Computed values

r2SCAN meta-GGA run on tetragonal PtCd3 (P4/mmm, No. 123) finished: lowest optical phonon frequency at Γ (imaginary shown as negative) = 48.47 cm^-1, coefficient of linear expansion at 300 K averaged over the three principal axes = 23.81 ppm/°C, Cp (300 K) = 104.72 J/(mol K), S_298.15 = 192.96 J/(mol K)
r2SCAN meta-GGA run on monoclinic Zr6C5 (C2/c, No. 15) finished: energy above hull (E_hull) = 0.0 meV/atom, cohesive energy of the solid = 7.54 eV atom⁻¹, density of states at the Fermi level = 0.26 per eV per atom, γ_band = 6.6 mJ/(mol K²), density = 6.39 g/cm3
a learned potential, harmonic, on a structure that the potential relaxed and DFT didn't run on monoclinic CaMgAl4C4 (P2/m, No. 10), element: Mg finished: edge ratio ν_high/ν_low of the lowest-lying vibrational band gap predicted by an ML potential (1 for a gapless spectrum) = 1, zero-point energy from a machine-learned potential = 78.5 meV/atom, vibrational entropy at 298 K from a machine-learning potential = 143 J/(mol K), average vibrational frequency of Mg from a machine-learning potential = 213 cm^-1, MLIP-predicted per-axis RMS thermal displacement of Mg atoms at 298 K = 0.097 Å
r2SCAN meta-GGA run on tetragonal Rb2AcTa2O7 (I4/mmm, No. 139) finished: energy above hull (E_hull) = 0.0 meV/atom, cohesive energy of the solid = 6.40 eV atom⁻¹, density of states at the Fermi level = 0.09 per eV per atom, γ_band = 2.5 mJ/(mol K²), density = 7.83 g/cm3, spin-orbit-corrected formation energy per atom = -2.990 eV atom⁻¹